| formula | symmetry | functional | energy above the convex hull [meV atom⁻¹] | cohesive energy of the solid [eV atom⁻¹] | ρ_calc [g/cm³] |
|---|---|---|---|---|---|
| K3La2CeS6 | C2/m | r2SCAN+rVV10 | 0.0 | 5.02 | 3.54 |